compound; space group; functional; permittivity at 633 nm (ε1); permittivity at 633 nm (ε2)
ordered W₀.₅Mo₀.₅Rh₃; P6̄m2, no. 187; r²SCAN; 12; 52
Co₃Ni; Pmmn, no. 59; r²SCAN; -9.7; 39
BaSr₃Ni; Pm3̄m, no. 221; r²SCAN; -2.7; 9.1
ZrRhIr₂; P4/mmm, no. 123; r²SCAN; -1.3; 21
Zr₄MnCu₃; P4/mmm, no. 123; r²SCAN; -2.1; 14
Ta₃Nb₄In; P4/mmm, no. 123; r²SCAN; -5.0; 22
Mg₈NiCu₂; C2/m, no. 12; r²SCAN; -23; 21
Pd₇Ge₂Sb; I4/mmm, no. 139; r²SCAN; -2.7; 19
Mg₂Pd₄Ag₃; C2/m, no. 12; r²SCAN; -7.6; 14
LaCo2Al9; I41/amd; r²SCAN; -0.91; 29
ordered CaCuSb₀.₅P₀.₅; P6̄m2, no. 187; r²SCAN; 23; 17
KOs₂O₆; Fd3̄m, no. 227; r²SCAN; -3.4; 3.6
LaYMg₆; R3̄m, no. 166; r²SCAN; 0.19; 23
Y₄Ru₃Au; P4/mmm, no. 123; r²SCAN; -5.1; 13
Zr3IrGa3; Cmcm; r²SCAN; -2.2; 18
LaPdIn; Pnma, no. 62; r²SCAN; -1.3; 19